Simulation summary

Task: estimate the AM05 result for ZnTe (zinc telluride).
Answer: unit cell volume (Z = 4) 225.7 Å³ and volume per atom 28.22 Å³

Q: What does EAM (force field) give for FeCoPtNi (Pmmm)?
A: The unit cell volume (4 atoms) is 46.91 Å³.

Task: estimate the r2SCAN+rVV10 result for Ag1 Rb2 S4 V1 (Fddd, #70).
Answer: cell volume (64 atoms) 1756 Å³

Q: What does DFT-r2SCAN give for Al1 Cl6 Na1 Rb2 (Fm-3m, #225)?
A: The cell volume V (Z = 4) is 1025 Å³ and the volume per atom is 25.63 Å³.

Task: estimate the DFT-r2SCAN result for Ag2 Ba6 Ir1 Pd1 (R3, #146).
Answer: unit-cell volume (hexagonal axes) 1269 Å³ and number of atoms in the cell 30

Q: What does DFT-r2SCAN give for MgO (magnesium oxide)?
A: The cell volume (Z = 4) is 74.31 Å³.

Task: estimate the DFT-PBE result for cubic perovskite calcium stannate.
Answer: conventional cell volume 67.34 Å³ and number of formula units Z 1

Task: estimate the HSE03 result for Mo5 Nb1 (Cmmm, #65).
Answer: unit cell volume (12 atoms) 189.3 Å³ and volume per atom 15.78 Å³

Q: What does DFT-r2SCAN give for P8 Si1 Sn3 Zn4 (C2, #5)?
A: The cell volume V is 691.7 Å³ and the number of formula units Z is 2.

Task: estimate the DFT-r2SCAN result for BaSrSnGeN4 (I-4).
Answer: cell volume V 264.7 Å³ and number of formula units Z 2

Q: What does AM05 give for ordered AgI0.5Br0.5 (P4/mmm, #123)?
A: The volume of the unit cell is 101.4 Å³, the number of atoms in the cell is 4 and the volume per atom is 25.35 Å³.

Q: What does PBE+U give for Y2CrNiO6 (P21/c)?
A: The conventional cell volume is 224.6 Å³ and the number of formula units Z is 2.